First-principles data

Compound, Space group, Case, Theory, Result
Ag2TeS3, Cc, -, r²SCAN+rVV10, calculated band gap E_g 1.29 eV
Cs2Pd3PtH2, R-3m, -, r²SCAN, ΔH_f -0.17 eV per atom
CuFeO(AsO4), C2/c, transition: Néel, "r²SCAN linear response, mean field", mean-field Néel temperature T_N from linear-response theory 386 K
rock salt indium nitride, Fm-3m, uniaxial [001] strain of +1.6%, MACE-MPA-0 (machine-learned potential), wavenumber of the lowest-lying optical phonon at the Brillouin zone centre (negative if imaginary) 130.8 cm-1